First-principles data

Calculations on Sn5CdS6 (C2/m) with PET-OMAD-S (machine-learned potential) yield a minimum optical phonon frequency ω_min at the Γ point (imaginary modes negative) of 49.80 cm^-1. Calculations on AlBNP (Pmm2) (+2.4% uniaxial deformation along [001]) with DFT-PBEsol yield a density of states N(E) averaged over approximately EF ± 0.2 eV of 0.188 states/eV per atom, a mean Fermi velocity ⟨vF⟩ of 7.848 10⁵ m/s, a polarization-averaged intraband plasma energy of 5.587 eV and a direction-averaged resistivity scaling figure of merit (ρ0λ) of 14.04 10⁻¹⁶ Ω m².